First-principles data

Compound  Symmetry  Case  Theory  Result
hexagonal La2O3  P-3m1  Cr on La's site  r²SCAN with HSE06 band edges  PL FWHM (300 K, hole capture, initial charge 0) 0.76 eV
In2AlP2N  Cm  -  DFT-r2SCAN  computed E_g^dir 0.494 eV